{"formula": "Ti6VIr5", "sg": "No. 71", "xc": "r2SCAN meta-GGA", "E_above_hull [meV atom⁻¹]": 7, "cohesive energy [eV/atom]": 6.57, "density of states at the Fermi energy [per eV per atom]": 0.44, "unrenormalised electronic heat capacity coefficient [mJ/(mol K²)]": 12.4, "theoretical density [g/cm3]": 12.21, "ΔHf (incl. SOC) [eV/atom]": -0.869}
{"formula": "Ba2In3Bi5", "sg": "No. 72", "xc": "r²SCAN+rVV10", "E_above_hull [meV atom⁻¹]": 93, "cohesive energy [eV/atom]": 2.95, "density of states at the Fermi energy [per eV per atom]": 0.34, "unrenormalised electronic heat capacity coefficient [mJ/(mol K²)]": 8.0, "theoretical density [g/cm3]": 7.79, "ΔHf (incl. SOC) [eV/atom]": -0.430}
{"formula": "Al3B3P4As2", "sg": "P3m1", "xc": "GGA-PBEsol", "wavenumber of the lowest-lying optical phonon at the Brillouin zone centre (negative if imaginary) [1/cm]": 55.36, "mean linear expansion coefficient α at 300 K [×10⁻⁶ K⁻¹]": 1.709, "Grüneisen γ(300 K)": 0.270, "heat capacity at 300 K under constant pressure [J/(mol K)]": 230.0, "entropy at 298.15 K [J/(mol K)]": 243.8}
{"formula": "Ni2SnTe2", "sg": "No. 194", "case": "freestanding sheet, 2-layer slab", "xc": "PBEsol+DMFT", "Sommerfeld coefficient [mJ/(mol K²)]": 8.425}
{"formula": "La8Bi3Te4Se", "sg": "R-3m", "xc": "r²SCAN+rVV10", "E_above_hull [meV atom⁻¹]": 17, "cohesive energy [eV/atom]": 5.08, "density of states at the Fermi energy [per eV per atom]": 0.45, "unrenormalised electronic heat capacity coefficient [mJ/(mol K²)]": 16.8, "theoretical density [g/cm3]": 7.10, "ΔHf (incl. SOC) [eV/atom]": -1.687}
{"formula": "Hf2MoNi", "sg": "No. 123", "xc": "r2SCAN meta-GGA", "E_above_hull [meV atom⁻¹]": 80, "cohesive energy [eV/atom]": 6.00, "density of states at the Fermi energy [per eV per atom]": 0.79, "unrenormalised electronic heat capacity coefficient [mJ/(mol K²)]": 7.40, "theoretical density [g/cm3]": 12.48, "ΔHf (incl. SOC) [eV/atom]": -0.250}
{"formula": "dinickel boride (Ni2B)", "sg": "No. 140", "xc": "PBEsol+DMFT", "Sommerfeld coefficient [mJ/(mol K²)]": 5.565}
{"formula": "BiGaO3", "sg": "No. 161", "xc": "r²SCAN, harmonic, at constant volume", "harmonic heat capacity CV at 298 K (r2SCAN) [J/(mol K)]": 101.0}
{"formula": "amorphous Co74Si16Ta10", "xc": "r2SCAN meta-GGA", "remark": "a learned potential made the glass; some cells are partly ordered", "vibrational entropy at 300 K [k_B per atom]": 3.49, "E_ZPE [meV atom⁻¹]": 39.1}
{"formula": "Zr2Ir3Al", "sg": "P63/mmc", "xc": "r2SCAN meta-GGA", "E_above_hull [meV atom⁻¹]": 23, "cohesive energy [eV/atom]": 7.03, "density of states at the Fermi energy [per eV per atom]": 0.68, "unrenormalised electronic heat capacity coefficient [mJ/(mol K²)]": 9.60, "theoretical density [g/cm3]": 13.16, "ΔHf (incl. SOC) [eV/atom]": -0.978}
{"formula": "nickel disilicide (NiSi2)", "sg": "No. 58", "xc": "PBEsol+DMFT", "Sommerfeld coefficient [mJ/(mol K²)]": 2.421}
{"formula": "Pt5Cu7", "sg": "P2", "xc": "r2SCAN meta-GGA", "E_above_hull [meV atom⁻¹]": 22, "cohesive energy [eV/atom]": 4.79, "density of states at the Fermi energy [per eV per atom]": 0.39, "unrenormalised electronic heat capacity coefficient [mJ/(mol K²)]": 11.0, "theoretical density [g/cm3]": 14.82, "ΔHf (incl. SOC) [eV/atom]": -0.143}